Simulation summary

According to r2SCAN+rVV10, Sb4As2Se3 in C2/m, No. 12 has a volume of the unit cell (18 atoms) of 498.1 Å³.
At the PBE+D3(BJ) level, Bi2STe2 in R3m, No. 160 shows a volume of the unit cell (hexagonal axes, Z = 3) of 456.7 Å³.
At the r²SCAN level, Pa7Ca8TeF48 in I4mm, No. 107 shows a volume of the unit cell of 2798 Å³ and a number of formula units Z of 2.
At the HSE level, RhTlFr2F6 in Fm-3m, No. 225 shows a volume of the unit cell (Z = 4) of 830.5 Å³ and a volume per atom of 20.76 Å³.